Task: estimate the DFT-r2SCAN result for Pb₂VO₂(SeO₃)₂Cl (P2₁, No. 4).
Answer: nearest neighbours (V–O) 1.62 Å, nearest neighbours (Se–O) 1.68 Å, nearest neighbours (Pb–O) 2.51 Å and nearest neighbours (Pb–Cl) 2.90 Å

Q: What does vdW-DF-cx give for tetragonal silver tetraiodocadmate (I4̄2m, No. 121) (-1.2% (100) biaxial strain)?
A: The energy relative to the unstrained cell is 0.554 meV/atom and the mean in-plane stress, positive in tension is -0.229 GPa.

Task: estimate the PBEsol+DMFT at 600 K with a fixed double counting result for the La-Mn-Ga compound LaMnGa₃ (Pm3̄m, No. 221) (double counting: fixed, bands: pbesol, kelvin: 600).
Answer: magnetic ions' share of the states at the poorer edge of the gap by DMFT, taken as 0 if there is no gap or a wide band sets it 0.00 %

Q: What does r2SCAN+rVV10 with HSE06 band edges give for Gd₂Ti₂O₇(110)/ScAlO₃(100) (remark: 4f levels left out)?
A: The valence offset (film less substrate) is 0.66 eV and the conduction offset (film less substrate) is -1.38 eV.